Calculated properties

When AlNi₂Ti [Fm3̄m] is calculated with r2SCAN, the formation energy is -0.64 eV per atom.
When NaCuO2 [R-3m] is calculated with r2SCAN, the formation energy is -1.12 eV per atom.
We ran r2SCAN on ZnThB₂O₆ [P4̄n2] and found that its formation energy is -2.85 eV per atom.
We ran r2SCANh on orthorhombic lithium superoxide and found that its formation energy is -0.97 eV per atom.
When BiNaKAs [P2₁/c] is calculated with r2SCAN+rVV10, the formation energy is -0.45 eV per atom.
When Cu₂BaGe₂ [I4/mmm] (non-spin-polarized) is calculated with r2SCAN, the formation energy is -0.34 eV per atom.
When AgCuSe [Cmme] is calculated with HSE06, the formation energy is -0.21 eV per atom.
When VCoKO₄ [I4̄] is calculated with PBE, the formation energy is -1.91 eV per atom.
We ran r2SCAN on CdPbO₂F₂ [Fdd2] and found that its formation energy is -1.67 eV per atom.
We ran r2SCAN on MgCuGe [P4/nmm] and found that its formation energy is -0.19 eV per atom.
We ran PBE on Tl5Nb2S4Cl9 [Immm] and found that its formation energy is -1.06 eV per atom.
When LuMoO₇I [P3] is calculated with r2SCAN+D4, the formation energy is -1.95 eV per atom.
We ran r2SCAN on OsNi₂Na₃O₆ [C2/m] and found that its formation energy is -1.48 eV per atom.
As measured, In2Te3 (F-43m) has a formation enthalpy of -45.8 kcal/mol (298 K). When Bi2Te3-type indium(III) telluride [R3̄m] is calculated with rev-vdW-DF2, the formation energy is -0.25 eV per atom.
We ran PBEsol on CoWB [Pnma] and found that its formation energy is -0.51 eV per atom.
When BiSrCl [P4/nmm] is calculated with r2SCAN+rVV10, the formation energy is -1.77 eV per atom.